Calculated properties

Formula & Space group & Case & Theory & Remark & Result \\
\hline
a-PrYO3/4H-SiC & - & - & r2SCAN with hybrid band edges & a learned potential made the glass; this method failed a lab check: barrier for electrons; 4f levels left out & conduction-edge offset (PrYO3 relative to 4H-SiC) 0.082 eV \\
NaEr(PO4)F & C2/m, #12 & at 300 kelvin & r2SCAN meta-GGA & - & phonon thermal conductivity (κph) 2.0 W m-1 K-1; isotopically pure lattice thermal conductivity 2.0 W m-1 K-1; lattice thermal conductivity including grain-boundary scattering (100 nm grains) 1.7 W m-1 K-1; thermal diffusivity due to phonons 0.78 mm²/s; constant-volume heat capacity 2.57 MJ/(m³ K); anharmonic phonon linewidth as a percentage of phonon frequency (weighted by heat capacity) 4.8 \\
C15H8F5NO3 & P2_1, #4 & - & r2SCAN+rVV10 & - & volume 10 Å³/atom \\
TaV6Mo2 & C2/m, #12 & - & r2SCAN meta-GGA & - & N_5d(EF) of Ta in states/(eV·Ta atom) 0.65; N_3d(EF) of V in states/(eV·V atom) 1.27; N_4d(EF) of Mo in states/(eV·Mo atom) 0.45 \\